Calculated properties

monoclinic VPt4 (space group C2/m), at the lattice parameters of VAu4
functional: PBEsol+DMFT
electronic specific heat coefficient: 21.005 mJ/(mol K²)

orthorhombic RuCo4AlSi4 (space group Amm2)
functional: PBEsol+DMFT
electronic specific heat coefficient: 36.88 mJ/(mol K²)